Computed values

With r²SCAN, we obtain for Sc2NiIrAl4 in Amm2 an elastic constant (C44) of 52.9 GPa, an elastic constant (C55) of 72.3 GPa and an elastic constant (C66) of 107 GPa.
With r²SCAN, we obtain for AuCaAs in P6_3/mmc an elastic constant (C11) of 158 GPa, an elastic constant (C12) of 89.1 GPa, an elastic constant (C13) of 26.2 GPa, an elastic constant (C33) of 84.0 GPa and an elastic constant (C44) of 24.2 GPa.
Calculations on Zn2Fe(PO4)2 in P-1 with r2SCAN+U yield an elastic constant (C11) of 188 GPa, an elastic constant (C12) of 92.7 GPa, an elastic constant (C13) of 90.5 GPa, an elastic constant (C22) of 184 GPa, an elastic constant (C23) of 92.6 GPa and an elastic constant (C33) of 164 GPa.
Calculations on K2GeSe4 in P2_1/c with r2SCAN+rVV10 yield an elastic constant (C11) of 32.2 GPa, an elastic constant (C12) of 11.8 GPa, an elastic constant (C13) of 13.6 GPa, an elastic constant (C22) of 25.2 GPa, an elastic constant (C23) of 15.7 GPa and an elastic constant (C33) of 27.4 GPa.
Calculations on ScB3F12 in P6_3/m with r²SCAN yield an elastic constant (C11) of 35.8 GPa, an elastic constant (C12) of 13.6 GPa, an elastic constant (C13) of 38.8 GPa, an elastic constant (C33) of 123 GPa and an elastic constant (C44) of 34.5 GPa.
With r²SCAN, we obtain for Ga5Fe2Ti4 in P2/m an elastic constant (C11) of 213 GPa, an elastic constant (C12) of 67.6 GPa, an elastic constant (C13) of 85.9 GPa, an elastic constant (C22) of 176 GPa, an elastic constant (C23) of 72.9 GPa and an elastic constant (C33) of 221 GPa.
Calculations on PdSmP in P6_3/mmc with r²SCAN yield an elastic constant (C11) of 222 GPa, an elastic constant (C12) of 107 GPa, an elastic constant (C13) of 76.2 GPa, an elastic constant (C33) of 152 GPa and an elastic constant (C44) of 46.6 GPa.
With r2SCAN+rVV10, we obtain for La2Te2S in Cmc2_1 an elastic constant (C11) of 85.5 GPa, an elastic constant (C12) of 41.6 GPa, an elastic constant (C13) of 37.4 GPa, an elastic constant (C22) of 75.6 GPa, an elastic constant (C23) of 41.9 GPa and an elastic constant (C33) of 62.0 GPa.
With r²SCAN, we obtain for Zn4Au3Cu2 in C2/m an elastic constant (C46) of 2.7 GPa.
With r²SCAN, we obtain for Zn11RhSr in C2/m an elastic constant (C46) of 0.8 GPa.
Calculations on azurite Cu3(CO3)2(OH)2 with r²SCAN yield an elastic constant (C46) of -1.2 GPa.
Calculations on PaOBr3 (protactinium(V) oxybromide) in C2/m with r2SCAN+rVV10 yield an elastic constant (C46) of 2.2 GPa.
Calculations on PtSbSe4 in C2/m with r2SCAN+rVV10 yield an elastic constant (C11) of 37.6 GPa, an elastic constant (C12) of 21.1 GPa, an elastic constant (C13) of 27.7 GPa, an elastic constant (C22) of 119 GPa, an elastic constant (C23) of 42.9 GPa and an elastic constant (C33) of 77.1 GPa.
Calculations on YbP5 in P2_1/m with r²SCAN yield an elastic constant (C46) of -7.7 GPa.
With r²SCAN, we obtain for GaLa2CaO in P4/mmm an elastic constant (C11) of 138 GPa, an elastic constant (C12) of 28.4 GPa, an elastic constant (C13) of 40.5 GPa, an elastic constant (C33) of 108 GPa, an elastic constant (C44) of 43.7 GPa and an elastic constant (C66) of 27.6 GPa.
With r²SCAN, we obtain for LaWBO6 in P21 an elastic constant (C46) of -8.0 GPa.
Calculations on Ga7AlP8 in F-43m with r²SCAN yield an elastic constant (C11) of 141 GPa, an elastic constant (C12) of 61.2 GPa and an elastic constant (C44) of 72.0 GPa.
With r2SCAN+rVV10, we obtain for AgLaSrS3 in C2/m an elastic constant (C11) of 82.7 GPa, an elastic constant (C12) of 33.4 GPa, an elastic constant (C13) of 43.9 GPa, an elastic constant (C22) of 111 GPa, an elastic constant (C23) of 46.3 GPa and an elastic constant (C33) of 93.6 GPa.
Calculations on CaBiO2Cl in P21/m with r²SCAN yield an elastic constant (C44) of 46.0 GPa, an elastic constant (C55) of 21.8 GPa, an elastic constant (C66) of 12.8 GPa, an elastic constant (C15) of -3.7 GPa, an elastic constant (C25) of -10.8 GPa and an elastic constant (C35) of -8.1 GPa.
Calculations on TaP4S5Cl5 in P-1 with r2SCAN+rVV10 yield an elastic constant (C45) of 0.3 GPa, an elastic constant (C46) of 0.2 GPa and an elastic constant (C56) of 0.3 GPa.
Calculations on La6P2Te3S in C2/m with r2SCAN+rVV10 yield an elastic constant (C44) of 71.4 GPa, an elastic constant (C55) of 33.1 GPa, an elastic constant (C66) of 26.4 GPa, an elastic constant (C15) of 20.6 GPa, an elastic constant (C25) of -12.9 GPa and an elastic constant (C35) of -10.7 GPa.
With r2SCAN+U, we obtain for FeNaGe2O6 in C2/c an elastic constant (C11) of 175 GPa, an elastic constant (C12) of 61.5 GPa, an elastic constant (C13) of 52.1 GPa, an elastic constant (C22) of 153 GPa, an elastic constant (C23) of 55.8 GPa and an elastic constant (C33) of 201 GPa.
With r2SCAN+rVV10 and r2SCAN, we obtain for Al2Ag2Te3S in C2 an elastic constant (C11) of 77.8 GPa, an elastic constant (C12) of 46.2 GPa, an elastic constant (C13) of 36.0 GPa, an elastic constant (C22) of 71.6 GPa, an elastic constant (C23) of 45.0 GPa and an elastic constant (C33) of 66.9 GPa.
With r2SCAN+rVV10, we obtain for AuLaSrTe2Se in Cmcm an elastic constant (C44) of 20.0 GPa, an elastic constant (C55) of 22.6 GPa and an elastic constant (C66) of 29.2 GPa.